DFT results

Compound & Symmetry & Theory & Remark & Bulk/shear modulus ratio & Longitudinal wave velocity [km/s] & Shear-wave speed c_s [km/s] & Debye velocity [km/s] & T_Debye [K] & Theoretical minimum κ_L [W/mK] \\
\hline
hexagonal zirconium tantalum boride (ZrTa₂B₆) & P6/mmm, no. 191 & r2SCAN meta-GGA & metallic, and in good metals electrons carry most of the heat & 1.32 & 7.61 & 4.67 & 5.16 & 726 & 2.1 \\
orthorhombic barium manganese titanium oxide (BaMn₂Ti₂O₇) & Imm2, no. 44 & r2SCAN+U & - & 2.69 & 5.82 & 2.90 & 3.25 & 408 & 1.1 \\
tetragonal Ca₂Pt₃AuZn₄ intermetallic & P4̄m2, no. 115 & r2SCAN meta-GGA & metallic, and in good metals electrons carry most of the heat & 4.03 & 3.71 & 1.60 & 1.81 & 204 & 0.55 \\
VPt12Ga3 & P4/mmm & r2SCAN meta-GGA & metallic, and in good metals electrons carry most of the heat & 2.88 & 4.42 & 2.15 & 2.42 & 292 & 0.80 \\
orthorhombic ErSCl & Pmmn, no. 59 & r2SCAN+rVV10 & - & 1.61 & 3.41 & 1.99 & 2.21 & 223 & 0.47 \\
tetragonal FePd₆Ag intermetallic & P4/mmm, no. 123 & r2SCAN meta-GGA & metallic, and in good metals electrons carry most of the heat & 3.23 & 4.64 & 2.17 & 2.45 & 296 & 0.83 \\
CaY3Pt4 & Pm & r2SCAN meta-GGA & metallic, and in good metals electrons carry most of the heat & 2.82 & 3.79 & 1.86 & 2.09 & 221 & 0.53 \\
monoclinic CuAl₂(P₂O₇)₂ & P2₁/c, no. 14 & r2SCAN meta-GGA & - & 1.24 & 7.26 & 4.53 & 4.99 & 651 & 1.7 \\
monoclinic scandium platinum silicide (Sc₂PtSi₂) & C2/m, no. 12 & r2SCAN meta-GGA & metallic, and in good metals electrons carry most of the heat & 2.07 & 5.70 & 3.09 & 3.45 & 397 & 0.99 \\
trigonal ordered ZrAs₀.₇₅P₀.₂₅ & P3̄m1, no. 164 & r2SCAN meta-GGA & metallic, and in good metals electrons carry most of the heat & 1.71 & 6.00 & 3.44 & 3.82 & 419 & 0.97 \\
NdMgGa & P-62m & r2SCAN meta-GGA & metallic, and in good metals electrons carry most of the heat & 1.35 & 4.65 & 2.84 & 3.14 & 323 & 0.69 \\
Sc4Co & I4/m & r2SCAN meta-GGA & metallic, and in good metals electrons carry most of the heat & 2.00 & 5.31 & 2.91 & 3.25 & 349 & 0.81 \\